Crystal & Space group & System & Method & Result & measured \\
\hline
beta-Si$_{3}$N$_{4}$ & - & (11$\bar{2}$0) in-plane biaxial strain of +1.6%, no out-of-plane cell relaxation & DFT-LDA & calculated VBM–CBM gap 3.89 eV & unstrained Si3N4 (amorphous): band gap 5.0 eV (298 K) \\
cubic ZrAg$_{2}$Cd & Fm$\bar{3}$m & - & PET-OMAD-S (machine-learned potential) & B$_{0}$ 109 GPa & - \\